La2Sc2HfZrPt4 [C222, no. 21], +6.75% shear strain between [100] and [001] by DFT-LDA → theoretical VBM–CBM gap 0.00 eV
CoAlIrO6 [P-31c, no. 163] by r2SCAN+U → Co 3d partial density of states at the Fermi level per eV per Co atom 0.13, Al 3p partial density of states at the Fermi level per eV per Al atom 0.008, Ir 5d partial density of states at the Fermi level per eV per Ir atom 0.35, O 2p partial density of states at the Fermi level per eV per O atom 0.12
CaPaUS6 [P-31c, no. 163] by hybrid DFT (HSE06) → theoretical lowest direct bandgap 2.32 eV
Sc6CrSb2 [P-62m, no. 189], Mössbauer signal from 121Sb nuclei by DFT (r2SCAN) → antimony isomer shift referenced to InSb 1.79 mm/s, η of the EFG at Sb 0.00
Hf2IrAl8 [P4/mmm], neutral C interstitial, 33-atom cell, from the pure elements by DFT (PBEsol) → formation enthalpy 0.67 eV
BaAg2GeSe4 [I222, no. 23] by r2SCAN+rVV10 → pressure coefficient of the highest-frequency mode 5.2 cm-1/GPa, −∂ln ν/∂ln V for the topmost phonon mode 0.70, minimum mode Grüneisen parameter for frequencies at or above 50 cm-1 -0.8, K0 37 GPa
rutile CoF2(110) contacted by hexagonal NbN(10-10) by r2SCAN+rVV10 with HSE06 band edges (remark: this method failed a lab check: a barrier's change between two metals on one substrate) → n-type Schottky barrier 3.40 eV, p-type Schottky barrier 1.57 eV
Ba2Ca2BiSbO [I4mm, no. 107] by r2SCAN+rVV10 → band gap pressure coefficient -57.3 meV/GPa, theoretical volumetric deformation potential of the energy gap 2.49 eV, theoretical dE_g^dir/d ln V 2.49 eV, bulk modulus B 43.5 GPa
SrPt2Sb2 [C2/m, no. 12] by DFT (r2SCAN) → C_abs/V of a small sphere in water (400–700 nm) 21 μm²/μm³, C_abs/V of a small sphere in water (700–1350 nm) 7.3 μm²/μm³
CaY2Se4 [Cmcm, no. 63] by r2SCAN+rVV10 → E_f -2.22 eV atom⁻¹
K2Ag4S3 [C2/m, no. 12], H_i defect by hybrid DFT (HSE06) (remark: further charges may be stable) → (+/−) thermodynamic transition level above the valence band edge 0.85 eV, (+/−) thermodynamic transition level below the conduction band edge 0.03 eV
Tl3PaU2Se6 [C2/m, no. 12] by r2SCAN+rVV10 → DOS at the Fermi level (SOC included) 0.44 per eV per atom